Simulation summary

compound	symmetry	method	volume of the conventional unit cell [Å³]	number of atoms in the cell	volume per atom [Å³]
cobalt nickel phosphide Co$_7$NiP$_4$	Pm, no. 6	GGA-PBE	127.9	12	10.66